With MS-B86bl, we obtain for Sr2Ni4GaGe in Pmm2, #25 (1 + 1 superlattice) (remark: doubtful: the average over energy may be far from the value at the Fermi level itself, and can even change the other way) a density of states within about 0.4 eV of the Fermi energy of 0.474 states/eV per atom.

Calculations on NiPdTl12 in I4/mmm, #139 with vdW-DF3-opt2 yield a density of states within about 0.4 eV of the Fermi energy of 0.510 states/eV per atom.

Calculations on Ga4Al2P4SbAs in Cmmm, #65 with hybrid DFT (HSE06) yield a density of states within about 0.4 eV of the Fermi energy of 0.355 states/eV per atom.

Calculations on La3Mn2O7 in I4/mmm, #139 with DFT (r2SCAN) yield a density of states within about 0.4 eV of the Fermi energy of 0.156 states/eV per atom and a spin polarization P close to the Fermi level of 48.15 %.